Crystal  Symmetry  System  Functional  Result
CrCoAlB2 (chromium cobalt aluminum boride)  Amm2  -  r²SCAN  average Bader volume per Cr atom 10.7 Å^3; average Bader volume per Co atom 11.3 Å^3; average Bader volume per Al atom 6.8 Å^3; average Bader volume per B atom 8.7 Å^3
Zn4TeSe3  P-43m  start: HSE06  G₀W₀@HSE06 with spin-orbit coupling  calculated electronic band gap 2.42 eV